Computed values

LiY2CuSe4 [Pm] by HSE → unit cell volume (Z = 1) 192.9 Å³
hexagonal Y3Mg3RhAl2 [P-62m, no. 189] by r²SCAN → volume of the unit cell (Z = 1) 205.5 Å³, volume per atom 22.83 Å³
tetragonal MgZnO2 [P4/mmm, no. 123] by LDA → volume of the unit cell 36.95 Å³, number of formula units Z 1, volume per atom 9.237 Å³
Ge3Si [P3m1] by GGA-PBE → unit cell volume 183.6 Å³, number of formula units Z 2
trigonal manganese(II) metavanadate (MnV2O6) [P-31m, no. 162] by r2SCAN+U → volume of the unit cell (Z = 1) 92.16 Å³, volume per atom 10.24 Å³
orthorhombic CrCo2B4 [Immm, no. 71] by GGA-PBE → cell volume (Z = 2) 107.2 Å³, volume per atom 7.660 Å³
ScHf2Ru9 [R-3m] by r²SCAN → unit cell volume (hexagonal axes, 36 atoms) 578.0 Å³
SrPt5Ge2 [Immm] by r²SCAN → cell volume 283.8 Å³, number of atoms in the cell 16
hexagonal RbPaPo3 [P63/mmc, no. 194] by r2SCAN+rVV10 → volume of the unit cell (10 atoms) 432.4 Å³
tetragonal Si2P2O [I4/mmm, no. 139] by GGA-PBE → unit cell volume (Z = 2) 193.8 Å³, volume per atom 19.38 Å³
tetragonal ordered Mg0.25Cd0.25Zn0.5S [I-42m, no. 121] by r2SCAN+rVV10 → conventional cell volume 342.6 Å³, number of atoms in the cell 16, volume per atom 21.41 Å³
triclinic Hg9O8Cl2 [P-1, no. 2] by r2SCAN+rVV10 → unit cell volume (Z = 1) 336.3 Å³
Cu2BiScSe4 [Amm2] by HSE → volume of the unit cell (Z = 2) 405.5 Å³, volume per atom 25.35 Å³
Mg4La4CdHg3In4 [P-43m] by r2SCAN+SOC → volume of the unit cell (16 atoms) 417.4 Å³
tetragonal ordered Ga0.6Al0.4N [I-4m2, no. 119] by r²SCAN → conventional cell volume (20 atoms) 219.8 Å³, volume per atom 10.99 Å³
orthorhombic ordered In0.25Ga0.75P0.75As0.25 [Amm2, no. 38] by PBE+D3 → unit cell volume 366.4 Å³, number of atoms in the cell 16
rhombohedral Mg5Cd2O7 [R-3m, no. 166] by GGA-PBEsol → conventional cell volume (hexagonal axes, 42 atoms) 436.5 Å³, volume per atom 10.39 Å³
rhombohedral scandium sesquioxide (Sc2O3) [R-3, no. 148] by MACE-MPA-0+D3(BJ) (machine-learned potential) → unit cell volume (hexagonal axes) 370.3 Å³, number of formula units Z 6
orthorhombic MoAg3 [Pmmm, no. 47] by HSE → unit cell volume (Z = 1) 67.92 Å³
monoclinic Co8(IO3)(SO4)7F [Pm, no. 6] by r2SCAN+U → unit cell volume (48 atoms) 562.6 Å³
Zr3Ta3SiGe2 [P-6] by r2SCAN+SOC → unit cell volume (9 atoms) 164.6 Å³, volume per atom 18.29 Å³
monoclinic cadmium metastannate (CdSnO3) [C2/m, no. 12] by MACE-MPA-0+D3(BJ) (machine-learned potential) → cell volume (Z = 4) 273.1 Å³
LaMg3N3 [P63/mmc] by r2SCAN+rVV10 → unit cell volume 199.1 Å³, number of atoms in the cell 14
monoclinic ZrSnSe4 [P2/m, no. 10] by rev-vdW-DF2 → unit-cell volume 155.5 Å³, number of atoms in the cell 6, volume per atom 25.92 Å³
orthorhombic Fe2Co3Pt [Cmmm, no. 65] by GGA-PBE → unit cell volume (Z = 2) 146.9 Å³
Ga4SnO8 [C2/m] by GGA-PBEsol → cell volume (26 atoms) 302.9 Å³, volume per atom 11.65 Å³
monoclinic BaCu2ZrSe4 [P2/c, no. 13] by r²SCAN → volume of the conventional unit cell 450.2 Å³, number of atoms in the cell 16
rhombohedral rubidium orthoborate (Rb3BO3) [R-3c, no. 167] by GGA-PBE → conventional cell volume (hexagonal axes, 42 atoms) 1061 Å³, volume per atom 25.27 Å³
monoclinic Ca3MgV2O9 [C2/c, no. 15] by r²SCAN → unit-cell volume (60 atoms) 665.4 Å³
monoclinic TiNi4Ga [C2/m, no. 12] by PET-OMat-S (machine-learned potential) → unit cell volume (Z = 2) 144.3 Å³
rhombohedral In7N3Sb4 [R3, no. 146] by HSE → volume of the unit cell (hexagonal axes) 1026 Å³, number of atoms in the cell 42
monoclinic SnGeTeSe [Pm, no. 6] by rev-vdW-DF2 → volume of the unit cell 223.3 Å³, number of formula units Z 2